Calculated properties

B20 PtAl (P213)
functional: DFT-PBEsol
conventional cell volume (8 atoms): 115.4 Å³

chromium silicide CrSi2 (I4/mmm)
functional: DFT-PBEsol
unit cell volume (6 atoms): 69.67 Å³

Cd2Be4Se3Te3 (P3m1)
functional: DFT-r2SCAN
unit-cell volume: 284.1 Å³
number of atoms in the cell: 12

molybdenum nitride MoN2 (Fd-3m)
functional: DFT-PBEsol
conventional cell volume: 607.7 Å³
number of formula units Z: 8

SnPt2S3Se3 (P3m1)
functional: rVV10
conventional cell volume (Z = 1): 197.5 Å³

gold gallium telluride AuGaTe2 (I-42m)
functional: r2SCANh
cell volume: 517.6 Å³
number of atoms in the cell: 16

cadmium magnesium zinc telluride Cd2Mg3ZnTe6 (P1)
functional: PBEsol+D3
unit cell volume (Z = 1): 386.8 Å³

Cr (Im-3m)
functional: MACE-MPA-0 (machine-learned potential)
unit-cell volume (2 atoms): 23.52 Å³
volume per atom: 11.76 Å³